Calculated properties

1. La2B8O15 (P2/c): r²SCAN V/N 8.7 Å3/atom